{"formula": "NaLi2LaP2", "sg": "#164", "case": "at 300 K", "xc": "r²SCAN", "κL [W m-1 K-1]": 2.9, "isotopically pure lattice thermal conductivity [W m-1 K-1]": 2.9, "polycrystalline lattice thermal conductivity (100 nm grain size) [W m-1 K-1]": 2.1, "thermal diffusivity due to phonons [mm²/s]": 1.5, "isochoric volumetric heat capacity [MJ/(m³ K)]": 1.92, "anharmonic phonon line width in % of frequency (heat-capacity-weighted average)": 2.6}
{"formula": "NaFeNbSe3", "sg": "#11", "xc": "r²SCAN", "Pugh ratio (K/G)": 1.76, "speed of longitudinal sound waves [km/s]": 3.73, "transverse acoustic velocity [km/s]": 2.12, "average acoustic velocity [km/s]": 2.36, "ΘD [K]": 254, "minimum lattice thermal conductivity κ_min [W m-1 K-1]": 0.58}
{"formula": "La4Ag3Zn", "sg": "#25", "xc": "r²SCAN", "normalized volume derivative of the magnetic moment, (V/M)(dM/dV)": 0.34, "bulk modulus −V(∂P/∂V) [GPa]": 47.8}
{"formula": "EuCO3", "sg": "Pnma", "xc": "r²SCAN", "Pugh ratio (K/G)": 2.08, "speed of longitudinal sound waves [km/s]": 4.46, "transverse acoustic velocity [km/s]": 2.41, "average acoustic velocity [km/s]": 2.69, "ΘD [K]": 342, "minimum lattice thermal conductivity κ_min [W m-1 K-1]": 0.94}
{"formula": "TiCoRuAl", "sg": "#216", "case": "conduction-band electrons", "xc": "r²SCAN + spin-orbit coupling", "remark": "The undoped crystal's own electrons and holes change the coefficient by 10 μV/K or more up to 10¹⁹ per cm³ at 300 K, up to 10²⁰ at 600 K and up to 10²¹ at 900 K, and the second set's often at heavier doping and lower temperature too. Those values, of which some even have their sign reversed, hang on the gap, and on giving electrons and holes the same relaxation time. HSE06 gives these bands a gap of 0.80 eV", "thermopower at 300 K for a doping level of 1e+18 cm⁻³ [μV/K]": -65, "thermopower at 300 K for a doping level of 1e+19 cm⁻³ [μV/K]": -325, "thermopower at 300 K for a doping level of 1e+20 cm⁻³ [μV/K]": -244, "thermopower at 300 K for a doping level of 1e+21 cm⁻³ [μV/K]": -75}
{"formula": "Ti3TaNb2W3Al3", "sg": "#44", "case": "+1% biaxial strain in the (001) plane", "xc": "PBEsol", "remark": "without LO-TO splitting", "top zone-centre optical mode [1/cm]": 339}
{"formula": "Fm-3m Ag(100) on Ia-3 Y2O3(110)", "xc": "r²SCAN+rVV10", "remark": "this method failed a lab check: work of separation", "work per unit area to separate the interface into two free surfaces [J m-2]": 0.853}
{"formula": "alpha-beryllium oxide", "experimental value": "a = 2.7, c = 4.39 Å (hexagonal)", "xc": "r²SCAN0", "cell parameter a [Å]": 2.675, "lattice constant c [Å]": 4.342}